Crystal, Space group, Theory, Remark, Net magnetic moment [μB/formula unit]
B4 Ca2 Co2 Ir1 Rh2, "Fmmm, #69", r2SCAN meta-GGA, -, 0.00
La1 Li2 O7 Ta2, "I4/mmm, #139", r2SCAN meta-GGA, -, 0.00
LiGa3GeBiSb, R3m, r2SCAN+D4, -, 0.00
Ti3PO2, P-3m1, r2SCAN meta-GGA, -, 0.00
Co3 Si1 Ti2, "P6_3/mmc, #194", r2SCAN meta-GGA, the magnetic order is undecided, 0.1
Cs1 I8 Mn1 Tl2, "P2/m, #10", r2SCAN+U+rVV10, -, 4.67
Li2 S4 Si1 Zn1, "Pc, #7", r2SCAN meta-GGA, -, 0.00
Ba4 Nb1 Ni1 O8, "Cmmm, #65", r2SCAN meta-GGA, another spin order may be lower, 1.00
YCrO3, R-3c, r2SCAN meta-GGA, not the ground state, 3.0
Al3 Co1 Ge2 Hf3, "P-62m, #189", r2SCAN meta-GGA, -, 1.37
Lu2Mn2O7, Fd-3m, r2SCAN meta-GGA, -, 6.00
Li4 N2 Pt1, "Immm, #71", r2SCAN meta-GGA, -, 0.00
α-SnS, -, rev-vdW-DF2, -, 0.00
N1 Th2, "R-3m, #166", r2SCAN meta-GGA, the magnetic order is undecided, 0.7
Cr1 Na2 Se4 Ti1, "P2/m, #10", DFT-LDA, -, 3.95
Mn3VTaO9, P21, PBE+U, another spin order may be lower, 13.01
WFe6Ir, P4/mmm, r2SCAN meta-GGA, another spin order may be lower, 15.46
Ca1 Ni4 P3, "P4/mmm, #123", r2SCAN meta-GGA, -, 0.00
As1 Br1 Cd2, "Pmc2_1, #26", r2SCAN+rVV10, -, 0.00
Cr1 Te4 Ti1, "C2/m, #12", r2SCAN+rVV10, -, 2.65
Ba3O(OH)4, R-3m, vdW-DF-cx, -, 0.00
Ba1 O1, "P4/nmm, #129", r2SCANh, -, 0.00
B1 Pt8 Rh1, "R3m, #160", r2SCAN meta-GGA, -, 1.45
Zr8Ge7TcO32, C2, r2SCAN meta-GGA, -, 0.00
B1 Lu1 O4 Sr1, "Pnma, #62", r2SCAN meta-GGA, -, 0.00
AlTa3N6, P21/c, r2SCAN meta-GGA, -, 0.00
Cl4 Na3 Tl1, "Pm-3m, #221", r2SCAN+rVV10, -, 0.00
B1 Na1 S2, "R-3c, #167", r2SCAN+rVV10, -, 0.00
FeRhAl2, P4/mmm, mBEEF, -, 0.27
Cu2 O19 Rb2 Si8, "P2_1/m, #11", r2SCAN+U, -, 0.00
Au1 Ba1 Si1, "Pmmm, #47", r2SCAN meta-GGA, -, 0.00
Co4 Mn4 P3 Si1, "Pm, #6", r2SCAN meta-GGA, -, 13.41